Computed values

[r2SCAN] Hf2N2S [P-3m1, trigonal]: average on-site force constant of Hf = 307 N/m, average on-site force constant of N = 276 N/m, average on-site force constant of S = 109 N/m
[r2SCAN] BaPtTeO6 [P312, trigonal]: average on-site force constant of Ba = 88 N/m, average on-site force constant of Pt = 698 N/m, average on-site force constant of Te = 683 N/m, average on-site force constant of O = 233 N/m
[r2SCAN] trisilver phosphate (Ag3PO4) [Pmn21, orthorhombic]: average on-site force constant of Ag = 58 N/m, average on-site force constant of P = 896 N/m, average on-site force constant of O = 294 N/m
[r2SCAN+U] 3R-silver iron oxide: average on-site force constant of Ag = 135 N/m, average on-site force constant of Fe = 226 N/m, average on-site force constant of O = 190 N/m
[r2SCAN] AgScSeS [R3m, rhombohedral]: average on-site force constant of Ag = 44 N/m, average on-site force constant of Sc = 117 N/m, average on-site force constant of Se = 105 N/m, average on-site force constant of S = 122 N/m
[r2SCAN] rock-salt HfN [Fm-3m]: average on-site force constant of Hf = 218 N/m, average on-site force constant of N = 203 N/m
[r2SCAN] Na4Ga3Ge3O12Cl sodalite: average on-site force constant of Na = 56 N/m, average on-site force constant of Ga = 394 N/m, average on-site force constant of Ge = 611 N/m, average on-site force constant of O = 279 N/m, average on-site force constant of Cl = 42 N/m
[r2SCAN+rVV10] CuGaTeSe [Cc]: average on-site force constant of Cu = 71 N/m, average on-site force constant of Ga = 137 N/m, average on-site force constant of Te = 142 N/m, average on-site force constant of Se = 141 N/m
[r2SCAN] AlGeO3 [P-31m, trigonal]: average on-site force constant of Al = 340 N/m, average on-site force constant of Ge = 473 N/m, average on-site force constant of O = 291 N/m
[r2SCAN] CsPb [I41/acd, tetragonal]: average on-site force constant of Cs = 17 N/m, average on-site force constant of Pb = 62 N/m
[r2SCAN] RuN2 [Pnnm]: average on-site force constant of Ru = 318 N/m, average on-site force constant of N = 330 N/m
[r2SCAN] ScUS3 [Cmcm, orthorhombic]: average on-site force constant of Sc = 131 N/m, average on-site force constant of U = 129 N/m, average on-site force constant of S = 115 N/m
[r2SCAN] heidornite (Na2Ca3B5O8(SO4)2(OH)2Cl): average on-site force constant of Na = 40 N/m, average on-site force constant of Ca = 111 N/m, average on-site force constant of H = 274 N/m, average on-site force constant of B = 590 N/m, average on-site force constant of S = 1267 N/m, average on-site force constant of Cl = 58 N/m
[r2SCAN] ZnAl2GeN4 [I-42m, tetragonal]: average on-site force constant of Zn = 177 N/m, average on-site force constant of Al = 341 N/m, average on-site force constant of Ge = 461 N/m, average on-site force constant of N = 332 N/m